Computed values

We ran r2SCAN+U on Cu3Fe4CmO12 [Im-3] and found that its total magnetic moment is 0.00 μB per formula unit.